First-principles data

DFT (r2SCAN) gives amorphous Al68Si27Y5 oxide (remark: a learned potential made the glass) a calculated gap with tail states of 4.284 eV. hybrid DFT (HSE06) gives a-Si$_{31.1}$Y$_{2.7}$O$_{66.2}$ (remark: a learned potential made the glass) a calculated gap with tail states of 6.245 eV.